Compound; Symmetry; Theory; Remark; Result
Pb2ZrTiO6; #38; SevenNet-l3i5 (machine-learned potential); -; "cell volume 289.8 Å³; number of atoms in the cell 20"
Ti2V10CrMo3; #47; DFT-r2SCAN; -; cell volume (16 atoms) 222.9 Å³
Fe2Se3O12; P21/c; DFT-PBEsol; not the ground state; "cell volume 927.0 Å³; number of formula units Z 4"
CuAl; #198; PET-OMAD-S (machine-learned potential); -; cell volume (Z = 4) 106.1 Å³